Formula, Space group, Case, Theory, Remark, Result
ScTi4C4O, I4/mmm, (001) surface, r2SCAN, -, surface energy 1.41 J/m^2
ordered AgFeRh4Al0.5Ga1.5, #139, -, r2SCAN, doubtful: it includes the strain energy of another functional's geometry, enthalpy of formation -0.43 eV/atom
Ni3GeTe2, -, "sheet, two layers, parallel, Te over Te", LDA, -, electronic density of states near the Fermi level (within about 0.2 eV) 0.567 states/eV per atom; interlayer binding energy of the bilayer 0.225 J/m^2
SrLaSn6, R-3m, -, r2SCAN, -, plasma frequency 4.34 eV; root mean square (RMS) electron velocity on the Fermi surface 6.25 ×10⁵ m/s; ρλ 18.1 ×10⁻¹⁶ Ω m²; smallest principal plasma frequency 3.58 eV; maximum Drude plasma frequency 5.56 eV; ρ × λ (best axis) 12.5 ×10⁻¹⁶ Ω m²
AlBi3In2, #8, -, r2SCAN, without LO-TO splitting, highest Γ-point phonon frequency 195 cm⁻¹
CuPdSe, C2/m, -, r2SCAN, -, plasma frequency 3.84 eV; root mean square (RMS) electron velocity on the Fermi surface 4.38 ×10⁵ m/s; ρλ 15.2 ×10⁻¹⁶ Ω m²; smallest principal plasma frequency 3.11 eV; maximum Drude plasma frequency 4.37 eV; ρ × λ (best axis) 11.9 ×10⁻¹⁶ Ω m²
BaCeLiO3, #63, -, r2SCAN+U, -, hole effective mass along [010] 38 m_e
HfRh2Pt8, C2/m, -, r2SCAN, -, magnetization M 0.20 Bohr magnetons per atom